DFT results

ZrO2 (P42/nmc), Si on Zr's site by r2SCAN with HSE06 band edges → trap level Et − Ev (+3/+4) 1.04 eV, trap depth Ec − Et (+3/+4) 4.67 eV
beta-strontium carbodiimide, N_i by hybrid DFT (HSE06) → trap level Et − Ev (0/+1) 0.94 eV, trap depth Ec − Et (0/+1) 3.44 eV, trap level Et − Ev (−1/0) 2.15 eV, trap depth Ec − Et (−1/0) 2.23 eV, trap level Et − Ev (−2/−1) 3.75 eV, trap depth Ec − Et (−2/−1) 0.64 eV
Al2Se3 (Cc), As on Se's site, site 4a at 0.36 0.41 0.12 by hybrid DFT (HSE06) (remark: further charges may be stable) → trap level Et − Ev (−1/0) 0.74 eV, trap depth Ec − Et (−1/0) 2.15 eV
monoclinic hafnium(IV) oxide (P21/c, no. 14), In_Hf-Zr_Hf complex by PBE0 → trap level Et − Ev (0/+1) 0.69 eV, trap level Et − Ev (−1/0) 0.94 eV